{"compound": "CsLaCdTe3", "space_group": "#63", "method": "r2SCAN+rVV10", "remark": "without LO-TO splitting", "ω_max(Γ) [cm-1]": 161}
{"compound": "Ti4GaGe", "space_group": "#123", "method": "DFT (PBEsol)", "remark": "without LO-TO splitting", "ω_max(Γ) [cm-1]": 302}
{"compound": "BaZr2As2", "space_group": "#139", "method": "DFT (PBEsol)", "remark": "without LO-TO splitting", "ω_max(Γ) [cm-1]": 262}
{"compound": "MgZn3S4", "space_group": "#38", "method": "r2SCAN meta-GGA", "remark": "without LO-TO splitting", "ω_max(Γ) [cm-1]": 375}
{"compound": "MgHgSe2", "space_group": "#31", "method": "AM05", "remark": "without LO-TO splitting", "ω_max(Γ) [cm-1]": 263}
{"compound": "β-ZrMo2O8", "system": "ε_[010] = -1.6%, uniaxial", "method": "DFT (PBEsol)", "remark": "without LO-TO splitting", "ω_max(Γ) [cm-1]": 1000}
{"compound": "LaRh2Si2C", "space_group": "#139", "system": "lattice fixed to that of LaRh2Si2N", "method": "DFT (PBEsol)", "remark": "without LO-TO splitting", "ω_max(Γ) [cm-1]": 1132}
{"compound": "Pb2SrHf2O7", "space_group": "#139", "method": "PET-MAD-S 1.6 (machine-learned potential)", "remark": "without LO-TO splitting", "ω_max(Γ) [cm-1]": 740}
{"compound": "GeTe2", "space_group": "#186", "method": "rVV10", "remark": "without LO-TO splitting", "ω_max(Γ) [cm-1]": 151}
{"compound": "SrCu2O2", "space_group": "I41/amd", "system": "-2% uniaxial strain along [001]", "method": "DFT (PBEsol)", "remark": "without LO-TO splitting", "ω_max(Γ) [cm-1]": 630}
{"compound": "Li2CdGeSe2Te2", "space_group": "#42", "system": "+1% biaxial strain parallel to (010)", "method": "DFT (PBEsol)", "remark": "without LO-TO splitting", "ω_max(Γ) [cm-1]": 372}
{"compound": "SbO2At", "space_group": "#63", "system": "-1% biaxial strain parallel to (001)", "method": "r2SCAN+D3(BJ)", "remark": "without LO-TO splitting", "ω_max(Γ) [cm-1]": 752}
{"compound": "PoTeSe4", "space_group": "#10", "method": "r2SCAN+D3(BJ)", "remark": "without LO-TO splitting", "ω_max(Γ) [cm-1]": 215}
{"compound": "NaLaSnO4", "space_group": "P4/nmm", "method": "r2SCAN+D3(BJ)", "remark": "without LO-TO splitting", "ω_max(Γ) [cm-1]": 753}
{"compound": "PbMnBr2I2", "space_group": "#12", "method": "HSE06+D3(BJ)", "remark": "without LO-TO splitting", "ω_max(Γ) [cm-1]": 168}
{"compound": "SrNiP2O7", "space_group": "#14", "method": "r2SCAN+U", "remark": "without LO-TO splitting", "ω_max(Γ) [cm-1]": 1181}
{"compound": "BaEu4Y", "space_group": "P4/mmm", "method": "DFT (PBEsol)", "remark": "without LO-TO splitting", "ω_max(Γ) [cm-1]": 109}
{"compound": "Hf2NbC3", "space_group": "P-3m1", "system": "+0.8% uniaxial strain along [0001]", "method": "HSE06 hybrid DFT", "remark": "without LO-TO splitting", "ω_max(Γ) [cm-1]": 665}
{"compound": "Ca3PBr3", "space_group": "#221", "system": "-1.5% strain along the [001] axis, no transverse cell relaxation", "method": "DFT-LDA", "remark": "without LO-TO splitting", "ω_max(Γ) [cm-1]": 264}
{"compound": "SrBiO3", "space_group": "#148", "method": "r2SCAN meta-GGA", "remark": "without LO-TO splitting", "ω_max(Γ) [cm-1]": 549}
{"compound": "CuTiP2", "space_group": "P4/nmm", "method": "MACE-MPA-0 (machine-learned potential)", "remark": "without LO-TO splitting", "ω_max(Γ) [cm-1]": 313}
{"compound": "ZrSn3F10", "space_group": "Cmcm", "method": "r2SCAN meta-GGA", "remark": "has imaginary modes; without LO-TO splitting", "ω_max(Γ) [cm-1]": 580}
{"compound": "Bi2Ge3S6", "space_group": "#12", "method": "r2SCAN meta-GGA", "remark": "has imaginary modes; without LO-TO splitting", "ω_max(Γ) [cm-1]": 296}
{"compound": "Ba2OsBiO6", "space_group": "R-3", "system": "at 3 GPa", "method": "r2SCAN meta-GGA", "remark": "not the ground state; without LO-TO splitting", "ω_max(Γ) [cm-1]": 752}